r2SCAN+rVV10 run on stannous pyrophosphate (Sn₂P₂O₇) (space group C2/c) finished: Vzz(Sn) = -21.7 ×10²¹ V/m², asymmetry parameter of the electric field gradient at Sn = 0.18, Vzz(P) = 4.63 ×10²¹ V/m², asymmetry parameter of the electric field gradient at P = 0.33
r2SCAN+rVV10 run on Br₂ClRbSn (space group I4/mcm) finished: Vzz(Rb) = -3.08 ×10²¹ V/m², asymmetry parameter of the electric field gradient at Rb = 0.00, Rb quadrupolar coupling constant CQ (absolute value) = 9.93 MHz, highest Rb NQR frequency = 4.96 MHz, Vzz(Sn) = 1.22 ×10²¹ V/m², asymmetry parameter of the electric field gradient at Sn = 0.00
r²SCAN run on CoPtV₂ (space group P4/mmm) finished: Vzz(V) = 1.79 ×10²¹ V/m², asymmetry parameter of the electric field gradient at V = 0.69, V quadrupolar coupling constant CQ (absolute value) = 2.25 MHz, highest V NQR frequency = 0.458 MHz, Vzz(Co) = 1.63 ×10²¹ V/m², asymmetry parameter of the electric field gradient at Co = 0.00
r²SCAN run on ordered ZnGa₀.₈Al₀.₂ (space group Pmmn) finished: Vzz(Al) = -0.58 ×10²¹ V/m², asymmetry parameter of the electric field gradient at Al = 0.58, Al quadrupolar coupling constant CQ (absolute value) = 2.05 MHz, highest Al NQR frequency = 0.581 MHz